r²SCAN with HSE06 band edges gives interstitial oxygen (Oᵢ) in Sc₃GaO₆ (space group R-3, No. 148) (in the growth that favours it most) (remark: further charges may be stable) a defect formation energy E^f for a mid-gap Fermi level of 1.84 eV. DFT (r2SCAN) gives Sc4SbSeBr4 (space group P3m1) a minimum plasma energy over polarizations of 0.02 eV, a middle principal plasma frequency normalised by the highest of 1, an α_sol (flat surface) of 66 %, a daylight transmittance at a film thickness of 200 nm of 4 %, a −Re(ε)/Im(ε) at a wavelength of 555 nm of 0.00 and a 555 nm reflectivity of 14 %.